Calculated properties

When a film of tetragonal zinc germanium arsenide (110) on orthorhombic NdRhO$_{3}$(100) is calculated with r2SCAN+rVV10 with HSE06 band edges (remark: 4f levels left out), the valence offset (film less substrate) is 0.861 eV and the conduction offset (film less substrate) is -0.380 eV. When a film of rhombohedral Ba$_{2}$BiSbO$_{6}$(11$\bar{2}$0) on tetragonal copper aluminum ditelluride (110) is calculated with r2SCAN+rVV10 with HSE06 band edges, the valence offset (film less substrate) is -0.59 eV. When a film of tetragonal potassium azide (112) on tetragonal barium titanate (100) is calculated with r2SCAN+rVV10 with HSE06 band edges, the valence offset (film less substrate) is 0.66 eV and the conduction offset (film less substrate) is 2.90 eV. We ran r2SCAN+rVV10 with HSE06 band edges on C2/c V2Se9(110) on P-4m2 InGaAs2(001) [zincblende (100)] and found that its valence offset (film less substrate) is -0.402 eV and its conduction offset (film less substrate) is 0.573 eV. When a film of cubic platinum diarsenide (110) on hexagonal tungsten diselenide (0001), lattice match 2 is calculated with r2SCAN+rVV10 with HSE06 band edges, the valence offset (film less substrate) is -0.0818 eV and the conduction offset (film less substrate) is -0.782 eV. We ran r2SCAN+rVV10 with HSE06 band edges on a film of cubic zirconia(111) on monoclinic Ba$_{2}$Bi$_{2}$O$_{5}$(100) and found that its valence offset (film less substrate) is -1.16 eV and its conduction offset (film less substrate) is 1.10 eV. When a film of tetragonal thorium tetrachloride (001) on tetragonal gold(I) bromide (001) is calculated with r2SCAN+rVV10 with HSE06 band edges, the valence offset (film less substrate) is -1.88 eV and the conduction offset (film less substrate) is 0.70 eV. When a film of orthorhombic barium titanate (010) on hexagonal lead iodide (0001) [4H polytype] is calculated with r2SCAN+rVV10 with HSE06 band edges, the valence offset (film less substrate) is -0.380 eV and the conduction offset (film less substrate) is 0.936 eV. We ran r2SCAN+rVV10 with HSE06 band edges on a film of rhombohedral germanium telluride (11$\bar{2}$0) on cubic lead selenide (100), lattice match 3 and found that its valence offset (film less substrate) is 0.310 eV and its conduction offset (film less substrate) is 0.705 eV. We ran r2SCAN+rVV10 with HSE06 band edges on Ibam SiSe2(110) on R-3m AgScO2(11-20) and found that its valence offset (film less substrate) is -1.00 eV and its conduction offset (film less substrate) is -1.87 eV. When a film of tetragonal barium orthostannate (001) on tetragonal Ca$_{4}$P$_{2}$O(001) is calculated with r2SCAN+rVV10 with HSE06 band edges, the valence offset (film less substrate) is -2.71 eV and the conduction offset (film less substrate) is -0.325 eV. When a film of gallium selenide (0001) [P6$_{3}$/mmc] on rhombohedral GST124(0001) is calculated with r2SCAN+rVV10 with HSE06 band edges, the valence offset (film less substrate) is -0.792 eV and the conduction offset (film less substrate) is 0.774 eV. When P-4m2 InGaSb2(112) [zincblende (110)] on I-42d AgInTe2(110), fit 2 is calculated with r2SCAN+rVV10 with dielectric-dependent hybrid r2SCAN band edges (remark: not checked against measurements), the valence offset (film less substrate) is 0.58 eV and the conduction offset (film less substrate) is -0.28 eV. We ran r2SCAN+rVV10 on F-43m BeSe(110) on I-42d CuAlS2(110), fit 2 (remark: this method missed its lab check) and found that its valence offset (film less substrate) is -0.68 eV and its conduction offset (film less substrate) is 0.02 eV. When a film of trigonal MgBe$_{2}$N$_{2}$(0001) on trigonal barium zincate (0001) is calculated with r2SCAN+rVV10 with HSE06 band edges, the valence offset (film less substrate) is 1.28 eV and the conduction offset (film less substrate) is 2.72 eV. We ran r2SCAN+rVV10 with HSE06 band edges on a film of tetragonal magnesium fluoride (110) on cubic NbRuSb(110) and found that its valence offset (film less substrate) is -6.48 eV and its conduction offset (film less substrate) is 2.15 eV. We ran r2SCAN+rVV10 with HSE06 band edges on a film of cubic lead sulfide (100) on orthorhombic GaO$_{2}$H(100) and found that its valence offset (film less substrate) is 4.32 eV. When P-421m BaSe3(100) on I41/amd YVO4(100) is calculated with r2SCAN+rVV10 with HSE06 band edges, the valence offset (film less substrate) is 3.37 eV and the conduction offset (film less substrate) is 0.78 eV. When a film of orthorhombic copper antimony disulfide (001) on monoclinic LSO(20$\bar{1}$) is calculated with r2SCAN+rVV10 with HSE06 band edges, the valence offset (film less substrate) is 2.83 eV and the conduction offset (film less substrate) is -2.05 eV. When R-3c Al2O3(01-12) on P-31m SrSb2O6(11-20), fit 2 is calculated with r2SCAN+rVV10 with HSE06 band edges, the valence offset (film less substrate) is 0.248 eV and the conduction offset (film less substrate) is 3.59 eV. When a film of orthorhombic yttrium fluoride (010) on cubic hafnium oxide (110) is calculated with r2SCAN+rVV10 with HSE06 band edges, the valence offset (film less substrate) is -3.63 eV and the conduction offset (film less substrate) is 1.26 eV. When a film of cubic sodium hydride (100) on tetragonal barium trisulfide (001) is calculated with r2SCAN+rVV10 with HSE06 band edges, the valence offset (film less substrate) is 1.23 eV and the conduction offset (film less substrate) is 3.67 eV. When a film of orthorhombic sodium tetrafluoroaluminate (010) on rhombohedral ferric oxide (01$\bar{1}$2) is calculated with r2SCAN+rVV10 with HSE06 band edges, the valence offset (film less substrate) is -3.65 eV and the conduction offset (film less substrate) is 2.20 eV. When a film of tetragonal lanthanum oxyfluoride (100) on trigonal Cs$_{2}$PtC$_{2}$(10$\bar{1}$0) is calculated with r2SCAN+rVV10 with HSE06 band edges, the valence offset (film less substrate) is -2.55 eV and the conduction offset (film less substrate) is 2.32 eV. We ran r2SCAN+rVV10 with HSE06 band edges on a film of gallium selenide (0001) [P6$_{3}$/mmc] on rhombohedral antimony telluride (0001) and found that its valence offset (film less substrate) is -0.650 eV and its conduction offset (film less substrate) is 0.932 eV. When a film of tetragonal cadmium tin arsenide (101) on tetragonal silver indium selenide (101), lattice match 2 is calculated with r2SCAN+rVV10 with HSE06 band edges (remark: this method missed its lab check), the valence offset (film less substrate) is 0.93 eV and the conduction offset (film less substrate) is 0.24 eV. When a film of cubic cesium fluoride (100) on cubic strontium sulfide (100) is calculated with r2SCAN+rVV10 with HSE06 band edges, the valence offset (film less substrate) is -3.91 eV and the conduction offset (film less substrate) is 0.0180 eV. We ran r2SCAN+rVV10 with HSE06 band edges on a film of orthorhombic platinum tetrafluoride (100) on hexagonal tungsten diselenide (0001), lattice match 2 and found that its valence offset (film less substrate) is -2.15 eV and its conduction offset (film less substrate) is -0.265 eV. We ran r2SCAN+rVV10 with HSE06 band edges on a film of tetragonal zirconium silicate (110) on orthorhombic lithium phosphate (100) and found that its valence offset (film less substrate) is -0.654 eV and its conduction offset (film less substrate) is -2.13 eV. We ran r2SCAN+rVV10 with HSE06 band edges on a film of orthorhombic barium metaplumbate (110) on tetragonal calcium chromate (110) and found that its valence offset (film less substrate) is 1.59 eV and its conduction offset (film less substrate) is -1.45 eV. When a film of trigonal actinium oxide (0001) on trigonal CaMg$_{2}$Sb$_{2}$(0001) is calculated with r2SCAN+rVV10 with HSE06 band edges, the valence offset (film less substrate) is -2.99 eV and the conduction offset (film less substrate) is 0.72 eV. When a film of cubic barium fluoride (111) on rhombohedral Bi$_{2}$GeTe$_{4}$(0001) is calculated with r2SCAN+rVV10 with HSE06 band edges, the valence offset (film less substrate) is -3.89 eV and the conduction offset (film less substrate) is 4.61 eV.